Within SevenNet-0 (machine-learned potential), rutile-type zirconium oxide is found to have a unit cell volume of 80.10 Å³ and a number of formula units Z of 2.

Sr2Bi2S5 (#164) was studied in r2SCAN+rVV10, where its unit cell volume equals 239.7 Å³ and its number of formula units Z equals 1.

NiWP2 (P63/mmc) was studied in r2SCAN+rVV10, where its unit-cell volume equals 106.6 Å³ and its number of formula units Z equals 2.

Within r2SCAN, B2 LaMg (Pm-3m) is found to have a unit cell volume of 63.04 Å³ and a number of formula units Z of 1.

Within r2SCAN, Y6RuRh5 (#65) is found to have a unit cell volume of 476.4 Å³ and a number of formula units Z of 2.

Ti7Mo6 (#166) was studied in EAM (force field), where its unit-cell volume (hexagonal axes, 39 atoms) equals 695.9 Å³.

Ba2ScSbO6 (#225) was studied in HSE06, where its unit-cell volume equals 551.4 Å³ and its number of atoms in the cell equals 40.

Within PBE, PbSnSTe (#160) is found to have a volume of the unit cell (hexagonal axes) of 360.2 Å³ and a number of atoms in the cell of 12.